Calculated properties

We ran DFT-r2SCAN on cubic Mg2CuAg (Fm-3m) and found that its ⟨V_Bader⟩(Mg) is 6.1 Å³, its ⟨V_Bader⟩(Cu) is 24.7 Å³ and its ⟨V_Bader⟩(Ag) is 29.8 Å³.

When K4CaPu3O12 (Im-3m) is calculated with DFT-r2SCAN, the energy above hull (E_hull) is 0.0 meV atom⁻¹, the cohesive energy of the solid is 5.13 eV/atom, the D_calc is 6.05 g/cm3 and the formation energy with SOC is -2.734 eV/atom.

When double perovskite Sr2YSbO6 is calculated with DFT-r2SCAN, the C44 is 79.2 GPa, the C55 is 71.4 GPa, the C66 is 89.0 GPa, the C15 is -1.2 GPa, the C25 is 5.3 GPa and the C35 is -6.2 GPa.

We ran r²SCAN+U shifted to the HSE06 gap on Li2CdFeCl6 (P1) and found that its lowest photon energy with direct absorption coefficient α_dir ≥ 1 μm⁻¹ is 4.66 eV, its calculated offset of the absorption onset above the band gap is 0.87 eV, its lowest photon energy with direct absorption coefficient α_dir ≥ 10 μm⁻¹ is 5.18 eV, its direct absorption coefficient at 589 nm is 0.00 per μm and its ideal solar cell efficiency for a 0.5 μm thick absorber with direct absorption only is 0.0 %.

We ran GFN1-xTB (tight binding) on monoclinic Ag2HgCl2Br2 (C2) (remark: doubtful: it relaxed to a cell whose proportions differ from the given one's by over 8%) and found that its lowest ω_opt(Γ) (< 0 if imaginary) is 35.92 1/cm.

We ran r²SCAN+rVV10 on YBiO2Br2 (P4mm) and found that its CBM effective mass is 0.31 m₀.

When the (001) orthorhombic Sr2GdCu3O7 surface (Pmmm) is calculated with DFT-r2SCAN, the E_surf is 0.8 J/m^2.

When MgGa2Se2S2 (R-3m) is calculated with r²SCAN+rVV10, the phonon free energy F_ph(50 K) is 37 meV atom⁻¹, the phonon free energy F_ph(100 K) is 34 meV atom⁻¹, the phonon free energy F_ph(200 K) is 17 meV atom⁻¹, the phonon free energy F_ph(298 K) is -9 meV atom⁻¹, the phonon free energy F_ph(600 K) is -133 meV atom⁻¹ and the phonon free energy F_ph(1000 K) is -356 meV atom⁻¹.